Simulation summary

compound; space group; method; energy released on reaction with solid magnesium [eV per Mg atom]; first-step magnesium uptake by weight of starting material [%]
SrThN2; R-3m; r²SCAN; 0.03; 33.8